DFT-r2SCAN predicts that Cu3NbO4 (I-42m) has a magnetic moment of 0.00 μB/formula unit. vdW-DF3-opt2 predicts that Bi2MgTiO6 (Cm) has a magnetic moment per formula unit of 0.00 μB. DFT-PBE predicts that ScBeAl (R-3m) has a total magnetization of 0.00 μB per formula unit. r2SCAN+rVV10 predicts that LiSiB (F-43m) has a total spin moment of 0.00 μB/formula unit. r2SCAN+rVV10 predicts that breithauptite (NiSb) (P63/mmc) has a magnetic moment of 0.00 μB per formula unit. SOGGA predicts that MoMn₃Se₄ (P-43m) (remark: doubtful; another spin order may be lower) has a net moment per formula unit of 9.01 μB. PBEsol+SOC gives Ni5Sn (Cmmm) (remark: doubtful) a net moment per formula unit of 0.00 μB. r2SCAN+SOC gives FeTe (P6₃/mmc) (remark: other calculations of this phase find no net moment) a net moment m per formula unit of 2.80 μ_B.